ordered AlP₀.₇₅As₀.₂₅ (Pmm2) | DFT (PBEsol) | static dielectric constant 11
InSeF (C2/m) | r2SCAN and r2SCAN+rVV10 | static dielectric constant 13
Sc₂ZnSiO₆ (R3) | LDA+U | static dielectric constant 17
BNbO₄ (F4̄3m), (001) in-plane biaxial strain of +2%, no out-of-plane cell relaxation | DFT (PBEsol) | static dielectric constant 6
Mg₂ScTaO₆ (R3), -0.75% (0001) biaxial strain | DFT (PBEsol) | static dielectric constant 18
Be₃ZnCd₂S₄Se₂ (P1) | r2SCAN meta-GGA | static dielectric constant 9
Mg4Nb2O9 (P-3c1) | B3LYP | static dielectric constant 14 [experiment: static permittivity 11 (ceramic, microwave frequency)]
GaSnIO6 (P312) | BLYP (remark: doubtful) | static dielectric constant 38
KZrO₃ (C2/m) | r2SCAN+D3(BJ) | static dielectric constant 12
FePO₄·H₂O (C2/c) | r2SCAN+U and HSE06 | static dielectric constant 10
LaAlB2O6 (R-3) | r2SCAN meta-GGA | static dielectric constant 15
Cr₂VS₄ (Cm) | r2SCAN and HSE06 | static dielectric constant 15